Simulation summary

crystal, space group, theory, conventional cell volume [Å³], number of atoms in the cell
AgPS, Pnma, r2SCANh, 249.2, 12